With r2SCAN+rVV10, we obtain for CuCl₅ [P2/m] a unit-cell volume of 140.1 Å³, a number of formula units Z of 1 and a volume per atom of 23.35 Å³. Calculations on BaSrZrTiO₆ [F-43m] with PBEsol+U yield a unit-cell volume of 534.5 Å³ and a number of formula units Z of 4. Calculations on rock-salt NaCl [Fm-3m] with PBEsol yield a unit-cell volume (Z = 4) of 175.2 Å³. Calculations on Ti4Pd [I4/mmm] with optB86b-vdW yield a unit-cell volume (Z = 2) of 161.7 Å³ and a volume per atom of 16.17 Å³. Calculations on brown phase BaNd₂CuO₅ with r²SCAN yield a unit-cell volume of 262.8 Å³ and a number of atoms in the cell of 18. Calculations on Sr₁₇Cu₁₈AuP₁₈ [C2] with r²SCAN yield a unit-cell volume (108 atoms) of 2229 Å³. Calculations on CeCo₂Al₆ [Pmma] with r²SCAN yield a unit-cell volume (18 atoms) of 295.2 Å³. With HSE06, we obtain for BaSr₃Po₄ [Pm-3m] a unit-cell volume of 333.2 Å³ and a number of formula units Z of 1. With r²SCAN, we obtain for Ca₂MgIr₂Al [Ibam] a unit-cell volume of 496.1 Å³ and a number of atoms in the cell of 24. Calculations on Sr₂Pd₆SnB [R-3m] with r²SCAN yield a unit-cell volume (hexagonal axes) of 586.8 Å³ and a number of atoms in the cell of 30. With r²SCAN, we obtain for LaAgMgCd4 [P4/mmm] a unit-cell volume (7 atoms) of 175.8 Å³ and a volume per atom of 25.11 Å³. With PBEsol, we obtain for Ni₆SiGe [R-3m] a unit-cell volume (hexagonal axes) of 513.4 Å³ and a number of formula units Z of 6. Calculations on GeSiO₄ [Cmmm] with MACE-MPA-0+D3(BJ) (machine-learned potential) yield a unit-cell volume of 104.7 Å³ and a number of atoms in the cell of 12. Calculations on Sn₂N [I4₁/amd] with PBEsol yield a unit-cell volume (12 atoms) of 216.2 Å³. With GFN1-xTB (tight binding), we obtain for TiRu₇ [Fmm2] a unit-cell volume (Z = 4) of 455.2 Å³ and a volume per atom of 14.22 Å³. With r²SCAN, we obtain for YNbN₂ [R-3m] a unit-cell volume (hexagonal axes) of 147.2 Å³, a number of formula units Z of 3 and a volume per atom of 12.27 Å³.